PET-MAD-S 1.6 (machine-learned potential) gives CaMgCuS3 in P-62c a conventional cell volume of 250.6 Å³ and a number of formula units Z of 2.
SCAN+rVV10 gives bismuth selenochloride in P6_3mc a conventional cell volume (Z = 2) of 177.0 Å³.
DFT-LDA gives HfMgN2 in P3m1 a conventional cell volume of 48.00 Å³ and a number of formula units Z of 1.
MACE-MPA-0 (machine-learned potential) predicts that Ca2O6TaTi in R3 has a conventional cell volume (hexagonal axes, Z = 3) of 366.7 Å³.
r2SCAN meta-GGA predicts that IrO5Ru2 in Pm has a conventional cell volume (80 atoms) of 866.4 Å³ and a volume per atom of 10.83 Å³.
r2SCAN+rVV10 gives CdMgS2 in P-4m2 a conventional cell volume (4 atoms) of 94.88 Å³.
r2SCAN+U predicts that Bi4Fe2O9 in P-421c has a conventional cell volume of 435.9 Å³ and a number of formula units Z of 2.
HSE06 hybrid DFT predicts that calcium indate in Fd-3m has a conventional cell volume of 796.3 Å³, a number of formula units Z of 8 and a volume per atom of 14.22 Å³.
r2SCAN+SOC predicts that AlCu in Cmme has a conventional cell volume of 210.5 Å³ and a number of atoms in the cell of 16.
AM05 predicts that AlLaPd2 in P6_3/mmc has a conventional cell volume (8 atoms) of 161.0 Å³ and a volume per atom of 20.12 Å³.
PET-OMAD-S (machine-learned potential) predicts that GeSi2O6 in C2 has a conventional cell volume (Z = 2) of 235.6 Å³.
r2SCAN meta-GGA gives CuMg2Ru in P4/mmm a conventional cell volume of 59.33 Å³, a number of atoms in the cell of 4 and a volume per atom of 14.83 Å³.
MACE-MPA-0 (machine-learned potential) gives Ti5CrRh4 in P4/mmm a conventional cell volume (Z = 1) of 146.5 Å³.
r2SCAN+rVV10 predicts that Pb(HCO2)2 in P212121 has a conventional cell volume of 410.4 Å³, a number of formula units Z of 4 and a volume per atom of 11.40 Å³.
DFT-LDA predicts that B3N4Sb in P-6m2 has a conventional cell volume (Z = 1) of 86.34 Å³ and a volume per atom of 10.79 Å³.
r2SCAN meta-GGA predicts that CoI2SiY2 in R3m has a conventional cell volume (hexagonal axes, Z = 3) of 501.3 Å³.
r2SCAN meta-GGA gives BaSb2Zn2 in Pnma a conventional cell volume of 558.4 Å³, a number of formula units Z of 4 and a volume per atom of 27.92 Å³.
r2SCAN meta-GGA predicts that stannite BeCu2S4Sn has a conventional cell volume (Z = 2) of 293.0 Å³ and a volume per atom of 18.31 Å³.
r2SCAN meta-GGA gives MgGa2GeN4 in Pmn21 a conventional cell volume of 184.6 Å³, a number of atoms in the cell of 16 and a volume per atom of 11.54 Å³.
HSE06 hybrid DFT gives Li6VSbO8 in P2 a conventional cell volume (16 atoms) of 143.4 Å³.
SOGGA gives RbZn2I5 in C2 a conventional cell volume (16 atoms) of 621.3 Å³.
r2SCAN meta-GGA gives Ge in Ia-3 a conventional cell volume of 338.8 Å³ and a number of atoms in the cell of 16.
r2SCAN+U gives CaV2O4 in R3m a conventional cell volume (hexagonal axes, 42 atoms) of 507.4 Å³.
r2SCAN meta-GGA gives Al6Au12Mg in R-3 a conventional cell volume (hexagonal axes, Z = 3) of 995.8 Å³.
DFT-LDA gives Ag2CuSiS4 in I-4 a conventional cell volume (Z = 2) of 302.7 Å³ and a volume per atom of 18.92 Å³.
r2SCAN meta-GGA predicts that HfTi2N3 in P-3m1 has a conventional cell volume (6 atoms) of 61.44 Å³.
r2SCAN meta-GGA gives CdHg2S3 in Cc a conventional cell volume of 622.1 Å³, a number of formula units Z of 4 and a volume per atom of 25.92 Å³.
DFT (PBE) gives PdPtGeSi in Pm a conventional cell volume (8 atoms) of 128.1 Å³ and a volume per atom of 16.01 Å³.
r2SCAN meta-GGA gives Al3Au2Hf3Pd in P-62m a conventional cell volume (Z = 1) of 160.5 Å³ and a volume per atom of 17.83 Å³.
MACE-MPA-0 (machine-learned potential) predicts that AuBa4Sr in P2_1/m has a conventional cell volume of 635.0 Å³ and a number of atoms in the cell of 12.
r2SCAN+rVV10 gives As2Ba2Ca2O in I4/mmm a conventional cell volume (Z = 2) of 372.0 Å³.
DFT (PBEsol) predicts that Au2BaLaSn2 in P-3m1 has a conventional cell volume (Z = 1) of 165.6 Å³ and a volume per atom of 27.61 Å³.